First-principles data

Q: What does DFT-HSE06 give for Mo1 Se1 Te3 Ti1 [P-6m2]?
A: The density of states within about 0.4 eV of the Fermi level is 0.241 states/eV per atom.

Q: What does DFT-r2SCAN give for HfZr2InB [P4/mmm]?
A: The nearest neighbours (Hf–B) is 2.30 Å, the nearest neighbours (Zr–B) is 2.33 Å and the nearest neighbours (Zr–In) is 3.27 Å.

Task: estimate the PET-OMat-S (machine-learned potential) result for Al5 Ni2 Pt1 [I4/mmm].
Answer: lowest optical phonon at the zone centre (negative if imaginary) 65.69 cm⁻¹

Q: What does DFT-HSE06 give for the (110) surface of InGaAs2 [I-42d] (ending in As over InGa, from the bulk band edges)?
A: The surface electron affinity is 4.38 eV.

Q: What does DFT-r2SCAN give for CuAgAuAl [F-43m]?
A: The unscreened plasma energy of free electrons is 8.86 eV, the lowest plasmon is 2.38 eV, the width of clear window above plasmon is 0.00 eV, the plasmonic quality −ε1/ε2 at 633 nm is 7.3, the sunlight absorbed by an opaque piece is 20 % and the daylight through a 10 nm film is 68 %.

Q: What does DFT-r2SCAN give for Mg2ZnSi [Amm2]?
A: The volume is 18.7 Å³ per atom.

Q: What does DFT-r2SCAN give for YRhSb [Pnma]?
A: The elastic constant (C44) is 53.4 GPa, the elastic constant (C55) is 48.6 GPa and the elastic constant (C66) is 37.6 GPa.

Task: estimate the DFT-HSE06 result for 2H-WS2.
Answer: calculated band gap 1.60 eV
In the lab, it shows a band gap of 1.3 eV (single crystal, p-type).

Task: estimate the PBE0 result for Ga on Al's site next to Mg on Al's site in α-Al2O3 [R-3c].
Answer: transition level above valence band (+2/+1) 0.57 eV, transition level above valence band (+1/0) 0.66 eV and transition level above valence band (0/-1) 1.09 eV

Task: estimate the r²SCAN+rVV10 shifted to the HSE06 gap result for Au3 Li1 Te4 Ti1 [P-43m].
Answer: refractive index at long wavelengths 3.23, electronic permittivity 10.5, refractive index at 589 nm 4.67, onset of direct absorption at 1 per μm 1.81 eV, calculated onset above band gap 0.29 eV and onset of direct absorption at 10 per μm 1.86 eV

Task: estimate the PBEsol + SOC result for Ag3 Sn1 [I4/mmm].
Answer: highest phonon energy 20 meV

Q: What does r²SCAN with HSE06 band edges give for a Mn_Cu center in sulvanite-type Cu3VSe4 (under the most favorable growth conditions for the defect)?
A: The formation energy with Fermi level at valence band top (charge +1) is 0.04 eV, the formation energy with Fermi level at valence band top (charge -1) is 1.63 eV and the formation energy with Fermi level at valence band top (charge -2) is 3.36 eV.

Q: What does DFT (LDA) give for ordered ZrIn0.5Al0.5 [P4/mmm] ((100)-plane biaxial strain: +0.5%)?
A: The lowest optical phonon at the zone centre (negative if imaginary) is 102.6 cm⁻¹.

Task: estimate the r²SCAN+U result for Mn1 O6 Y3 [P1] (remark: the magnetic order is undecided).
Answer: net magnetic moment 0.40 μB per atom

Task: estimate the DFT-r2SCAN result for Ba1 Se3 Zr1 [P6_3].
Answer: net magnetic moment 0.00 μB per atom

Q: What does DFT-r2SCAN give for a S_O-In_Hf pair in monoclinic HfO2 (remark: a level of In_Hf–S_O may be missing)?
A: The metastable transition level above valence band (+4/+3) is -0.06 eV, the metastable transition level above valence band (+3/+2) is 1.40 eV, the metastable transition level above valence band (+2/+1) is 0.61 eV, the metastable transition level above valence band (+1/0) is 1.78 eV and the metastable transition level above valence band (0/-1) is 0.99 eV.

Q: What does PBEsol+DMFT give for Ni1 Pt1 [Pmmn] (uniaxial strain ∥ [001]: +2%)?
A: The largest lasting moment of a d shell in the paramagnet is 0.352 μB, the largest instantaneous moment of a d shell is 1.060 μB and the mass enhancement of the quasiparticles is 1.742.

Task: estimate the DFT-r2SCAN result for SrPdP [P213].
Answer: states at the Fermi level 0.20 per eV per atom

Q: What does DFT-r2SCAN give for Ba1 Ga2 Si2 [Cmcm]?
A: The mean Bader charge (Ba) is 1.29 e, the mean Bader charge (Ga) is -0.09 e and the mean Bader charge (Si) is -0.56 e.

Q: What does DFT-PBEsol give for Co2 U1 [Fd-3m]?
A: The lowest optical phonon at the zone centre (negative if imaginary) is 75.61 cm⁻¹.

Task: estimate the SevenNet-0 (machine-learned potential) result for ordered Mg0.2Zn0.8Pt [P4/mmm].
Answer: bulk modulus 168 GPa

Task: estimate the r²SCAN+SOC result for the (11-20) surface of Ag5Cu2 [R-3m] (7.0 Å film).
Answer: work function 4.20 eV

Q: What does DFT-r2SCAN give for the (100) face of Al1 Si3 Sr2 Zn4 [P-4m2] (outermost layer SrZn2Si2, subsurface SrZn2AlSi)?
A: The work function is 3.64 eV.

Q: What does DFT-HSE06 give for Cl2 F2 In1 Rb1 [P4/mmm]?
A: The calculated least direct gap is 5.15 eV and the calculated band gap with spin-orbit coupling is 4.89 eV.